DFT results

Task: estimate the r2SCAN result for Na2MgAlF7 weberite.
Answer: formation energy relative to the convex hull 0.0 meV/atom, cohesive energy (E_coh) 4.82 eV atom⁻¹ and calculated density 2.99 g cm⁻³
Experiment gives it a density of 2.96 g/cm³ (weberite, specific gravity of mineral).

Q: What does r2SCAN give for CoNi3 (Pmmn)?
A: The shear modulus is 85.9 GPa, the Young modulus is 228 GPa, the negative ratio of transverse to axial strain is 0.33, the calculated density is 9.23 g cm⁻³, the incompressibility K is 222 GPa and the universal anisotropy index A^U is 0.39.

Task: estimate the HSE06 result for Cd2Sn2ZnSe5 (R3m) (at 3 GPa).
Answer: calculated VBM–CBM gap 0.00 eV

Task: estimate the r2SCAN result for Rh3ZnGa2 (P-3m1).
Answer: σ_abs/V for a small spherical nanoparticle in water at λ = 400–700 nm 15 μm²/μm³ and σ_abs/V for a small spherical nanoparticle in water at λ = 700–1350 nm 6.8 μm²/μm³